crystal; space group; theory; result
Cs4PuBr6; Cmce, No. 64; r2SCAN+U; "sizes of spin moments (with spin-orbit coupling, Pu) 5.43 μB; net spin moment (with spin-orbit coupling) 5.87 μB per formula unit"
ScHf2Co2; P4/mbm, No. 127; DFT-r2SCAN; sizes of spin moments (with spin-orbit coupling, Co) 1.06 μB
trirutile Ta2VO6; -; r2SCAN+U; sizes of spin moments (with spin-orbit coupling, V) 2.15 μB
Tl3Bi2CrTe6; C2/m, No. 12; r2SCAN+rVV10; "sizes of spin moments (with spin-orbit coupling, Cr) 3.25 μB; net spin moment (with spin-orbit coupling) 2.99 μB per formula unit"